Crystal  Space group  Functional  Bulk modulus [GPa]
WMoMn2P4  P-6m2  r²SCAN  149
La5BiAs4  R-3m  r²SCAN+rVV10  67
Ni2P  Fm-3m  r²SCAN  200
Nb5Ga  Cmmm  r²SCAN  171
Gd3ONSe2  C2/m  r²SCAN  75
Tb3NTe3  P21/c  r²SCAN+rVV10  55
KCo2S2  I4/mmm  r²SCAN  53
Bi7Ta3O18  P1  r²SCAN  83
HoVB4  Pbam  r²SCAN  219
Pd5B  P21/c  r²SCAN  173
gupeiite (Fe3Si)  -  SevenNet-0 (machine-learned potential)  198
DyPt2Si2  P4/nmm  r²SCAN  169
Zr5TiN6  C2/m  r²SCAN  263
BaSrCdSb2  Cmc21  r²SCAN+rVV10  35
Ti6PdBi  Pm-3  r²SCAN  118
Cr5CoGa3  P4/nmm  r²SCAN  106
SmRh3C  Pm-3m  r²SCAN  208
Sr2Si2Se5  P21/c  r²SCAN+rVV10  38
NaSrSb  F-43m  r²SCAN  26
Sc6PtAs2S3  C2/m  r²SCAN  95
Zr2MoAg  P4/mmm  GGA-PBEsol  133
LaRu2Si2N  I4/mmm  r²SCAN  183
ScPd2Ga  P4/mmm  HSE12  134
CuSn(SO4)2  P-1  r²SCAN  62